formula & space group & method & result \\
\hline
YScTe$_{3}$ & P2$_{1}$/m, #11 & r²SCAN+rVV10 & electric field gradient V$_{zz}$ at Y -0.51 ×10²¹ V/m²; asymmetry parameter η of the Y EFG tensor 0.18; electric field gradient V$_{zz}$ at Sc -0.70 ×10²¹ V/m²; asymmetry parameter η of the Sc EFG tensor 0.20; size of the Sc NMR quadrupolar coupling C$_{Q}$ 3.71 MHz; highest pure quadrupole resonance frequency of scandium 0.791 MHz \\
La$_{2}$MnVS$_{6}$ & P2$_{1}$/c, #14 & r2SCAN & size of the Mn NMR quadrupolar coupling C$_{Q}$ 6.95 MHz; highest pure quadrupole resonance frequency of manganese 1.91 MHz; electric field gradient V$_{zz}$ at V -3.36 ×10²¹ V/m²; asymmetry parameter η of the V EFG tensor 0.70; size of the V NMR quadrupolar coupling C$_{Q}$ 4.23 MHz; highest pure quadrupole resonance frequency of vanadium 0.859 MHz \\